Task: estimate the r2SCAN+U result for FeSc$_3$O$_6$ (space group P$\bar{6}$m2).
Answer: density 4.02 g/cc and energy above the lowest-energy combination of other phases 137 meV atom⁻¹

Task: estimate the revPBE0 result for zinc-blende BeTe.
Answer: calculated band gap 3.45 eV
Experimentally, it has a band gap of 2.8 eV.

Task: estimate the mBEEF result for Rb$_2$PbCl$_6$ (space group P$\bar{3}$m1).
Answer: electron effective mass 0.70 m0

Task: estimate the LDA result for SrSb4O6Br2 (space group I4/mmm) (remark: doubtful: it includes the strain energy of another functional's geometry).
Answer: E$_{form}$ -1.69 eV atom⁻¹

Task: estimate the r2SCAN result for Nb$_5$Rh$_6$Sn (space group Cmmm).
Answer: ω$_p$ 3.47 eV, root-mean-square Fermi velocity 2.99 ×10⁵ m/s, bulk resistivity × electron mean free path 14.1 ×10⁻¹⁶ Ω m², ω$_p$,min 2.48 eV, Drude plasma energy (maximum over directions) 4.01 eV and figure of merit ρλ along the optimal transport axis 11.2 ×10⁻¹⁶ Ω m²

Q: What does r2SCAN give for γ-Ga (space group Cmcm)?
A: The real part of the dielectric function at 633 nm is -47 and the imaginary part of the dielectric function at 633 nm is 36.

Q: What does PBEsol give for Cd substituting for Sc (next to 2 In, 2 Mg and 8 Sc) in MgSc6In (space group P4/mmm) (1 in 24)?
A: The mean density of states in a window of roughly ±0.4 eV centred on E$_F$ is 1.434 states/eV per atom.

Q: What does r2SCAN give for Nb$_3$Si (space group I$\bar{4}$)?
A: The mean Bader charge on niobium atoms is 0.51 e and the mean Bader charge on silicon atoms is -1.52 e.

Task: estimate the r2SCAN result for a dilute Pd solute in AuSn2 (space group Pbca) (remark: it replaces Au; with a chemical potential of -0.29 eV for the replaced atom).
Answer: solution energy relative to the elemental solute -0.89 eV

Q: What does HSE06 give for Sc$_2$AlVO$_6$ (space group R3)?
A: The calculated minimum direct band gap is 3.13 eV.

Q: What does r2SCAN give for Li$_{11}$Nb$_{12}$O$_{36}$ (space group P1)?
A: The 1/α at 30.4 nm (TDDFT) is 12.1 nm, the 1/α at 58.4 nm (TDDFT) is 8.5 nm, the TDDFT reflectance at 30.4 nm is 1.22 % and the TDDFT reflectance at 58.4 nm is 7.6 %.

Task: estimate the r2SCAN with HSE06 band edges result for an Al-for-Ge substitution (AlGe) in Sr$_7$GeN$_6$ (space group Pbcn).
Answer: unpaired electron count at charge +2 1, unpaired electron count at charge +1 0.00, unpaired electron count at charge 0 1 and unpaired electron count at charge -1 0.00

Task: estimate the PBEsol result for LaCu$_2$Zn$_3$ (space group P6/mmm).
Answer: room-temperature resistivity 17.5 μΩ-cm

Task: estimate the r2SCAN result for NiGa (space group Cmcm).
Answer: frequency of the lowest Γ-point optical mode (negative values denote imaginary frequencies) 68.47 1/cm

Task: estimate the r2SCAN result for half-Heusler TaCoSn (space group F-43m) (at 600 K).
Answer: lattice contribution to the thermal conductivity 11 W/(m K), lattice thermal conductivity without isotope scattering 11 W/(m K), κ$_L$ at 100 nm grain size 8.0 W/(m K), lattice thermal diffusivity (D$_{lat}$) 4.7 mm²/s, volumetric specific heat at constant volume 2.35 MJ/(m³ K) and heat-capacity-weighted phonon–phonon linewidth in per cent of frequency 1.1

Q: What does HSE06 give for K$_3$Ce$_2$AcSe$_6$ (space group C2/m)?
A: The calculated minimum direct band gap is 3.31 eV.

Q: What does r2SCAN+rVV10 shifted to the HSE06 gap give for K$_4$TiS$_4$ (space group P4$_2$/nmc)?
A: The refractive index extrapolated to infinite wavelength is 1.94, the optical permittivity ε$_{opt}$ is 3.76, the refractive index n (λ = 589 nm) is 2.03, the optical birefringence (λ → ∞) is 0.005, the birefringence value (Δn) at λ = 589 nm is 0.007 and the reciprocal dispersive power is 13.

Q: What does vdW-DF2 give for LiAuH$_2$ (space group R$\bar{3}$m) (uniaxially strained by -3% along [11$\bar{2}$0])?
A: The V/N is 12.0 Å³ per atom.

Task: estimate the r2SCAN+rVV10 result for Ag$_2$MgGeTe$_4$ (space group I$\bar{4}$).
Answer: density 5.44 g/cc, energy above the lowest-energy combination of other phases 26 meV atom⁻¹ and cohesive energy of the solid 3.07 eV atom⁻¹

Task: estimate the r2SCAN result for KCd4V3O12 (space group Cc).
Answer: formation energy relative to the convex hull 0.0 meV atom⁻¹, cohesive energy of the solid 4.77 eV atom⁻¹ and density 4.94 g/cc
In experiments on KCd4V3O12 (Cc), the density is 4.95 g/cm³ (distorted scheelite type, single crystal).

Q: What does HSE06 give for Cs$_3$TaS$_2$Se$_2$ (space group Fmm2) ((001) plane strained biaxially by +1%)?
A: The frequency of the lowest Γ-point optical mode (negative values denote imaginary frequencies) is 32.60 1/cm.

Q: What does r2SCAN give for Mg$_5$Ga$_2$Al (space group P6$_3$/mmc)?
A: The occupation n_4s per Ga atom is 1.5, the centre of gravity of the occupied Ga 4s states with respect to the Fermi energy is -6.54 eV, the occupation n_4p per Ga atom is 3.6, the centre of gravity of the occupied Ga 4p states with respect to the Fermi energy is -2.52 eV, the occupation n_3p per Al atom is 3.1 and the centre of gravity of the occupied Al 3p states with respect to the Fermi energy is -3.43 eV.

Q: What does PBEsol give for KCuTe (space group P-6m2)?
A: The frequency of the lowest Γ-point optical mode (negative values denote imaginary frequencies) is 90.82 1/cm.

Q: What does r2SCAN+rVV10 give for CsTlAg$_2$Cl$_4$ (space group I222)?
A: The E$_{form}$ is -1.18 eV atom⁻¹.